compound & space group & method & result \\
\hline
CrAlGe & P3212 & DFT-r2SCAN & nearest-neighbour Al–Ge distance 2.62 Å; nearest-neighbour Cr–Ge distance 2.63 Å \\
ZnGeP & C2/m & DFT-r2SCAN & shortest P–P distance 2.21 Å; nearest-neighbour Zn–P distance 2.35 Å; nearest-neighbour Ge–P distance 2.36 Å \\
NpIr2B2C & I4/mmm & DFT-r2SCAN & nearest-neighbour B–C distance 1.52 Å; nearest-neighbour Ir–B distance 2.20 Å; nearest-neighbour Np–C distance 2.70 Å \\
Ti5ZnBi2 & I4/mcm & DFT-r2SCAN & shortest Ti–Ti distance 2.62 Å; shortest Zn–Zn distance 2.62 Å; nearest-neighbour Ti–Zn distance 2.73 Å; nearest-neighbour Ti–Bi distance 2.80 Å \\
Sr2Au4Zn3In & P-4m2 & DFT-r2SCAN & nearest-neighbour Au–Zn distance 2.54 Å; nearest-neighbour Au–In distance 2.74 Å; nearest-neighbour Sr–Au distance 3.39 Å \\
SrV6O11 & Cmcm & r2SCAN+U & nearest-neighbour V–O distance 1.75 Å; nearest-neighbour Sr–O distance 2.71 Å \\
LaAg2In3 & C2/m & DFT-r2SCAN & shortest Ag–Ag distance 2.79 Å; nearest-neighbour Ag–In distance 2.81 Å; shortest In–In distance 2.82 Å; nearest-neighbour La–In distance 3.28 Å \\
Tl3MnSb2Te6 & C2/m & r2SCAN+rVV10 & nearest-neighbour Mn–Te distance 2.89 Å; nearest-neighbour Sb–Te distance 3.06 Å; nearest-neighbour Tl–Te distance 3.29 Å \\
SrPdF4 & Fddd & DFT-r2SCAN & nearest-neighbour Pd–F distance 2.01 Å; nearest-neighbour Sr–F distance 2.49 Å \\
La2Pd3Ga5 & Ibam & DFT-r2SCAN & nearest-neighbour Pd–Ga distance 2.55 Å; nearest-neighbour La–Ga distance 3.20 Å \\
Mg2NiRhSb2 & Ibam & DFT-r2SCAN & nearest-neighbour Ni–Sb distance 2.61 Å; nearest-neighbour Rh–Sb distance 2.71 Å; nearest-neighbour Mg–Rh distance 2.73 Å \\
MnZrSe4 & P2/m & r2SCAN+rVV10 & nearest-neighbour Mn–Se distance 2.52 Å; nearest-neighbour Zr–Se distance 2.67 Å \\